formula  symmetry  functional  magnetic moment per formula unit [μB]
Sc<sub>3</sub>CoPt<sub>2</sub>  P4/mmm  vdW-DF-C09  0.35
La3YTi4O14  R-3m  HSE  0.00
Zn<sub>3</sub>WO<sub>6</sub>  R-3  r²SCAN  0.00
VPd  P4/mmm  r²SCAN  0.00
Mg<sub>2</sub>Ga<sub>2</sub>PN<sub>5</sub>  Cmc2<sub>1</sub>  r2SCAN+rVV10  0.00
Y2Mn2Te5  Immm  r2SCAN+rVV10  0.00
CdBrCl  P2/m  r2SCAN+rVV10  0.00
MnGeS3  I-42d  r2SCAN+rVV10  0.00
HgZnPdF<sub>6</sub>  P-31c  r²SCAN  0.00
Cu<sub>3</sub>VSe<sub>2</sub>S<sub>2</sub>  Cmm2  r2SCANh  0.00
Mn<sub>23</sub>C<sub>6</sub>  Fm-3m  r²SCAN  8.45
CuTaSe<sub>2</sub>  P6<sub>3</sub>mc  r2SCAN+rVV10  0.00